Simulation summary

crystal  symmetry  theory  modulus of rigidity (G) [GPa]  Young's modulus (Y) [GPa]  negative ratio of transverse to axial strain  crystallographic density Dx [g/cm3]  modulus of hydrostatic compression [GPa]  AU
SrMgAg2Ge  Imm2  DFT (r2SCAN)  18.7  50.4  0.35  5.75  53.5  0.94